Computed values

Si2CGe (Pm) by PW91 → unit cell volume (8 atoms) 128.1 Å³